Simulation summary

Crystal; Space group; Functional; Volume of the unit cell [Å³]; Number of formula units Z
L12 YPd3; Pm-3m; LAK; 73.88; 1